Calculated properties

Zr2Ir3Si in No. 166; r2SCAN meta-GGA; bulk modulus 242 GPa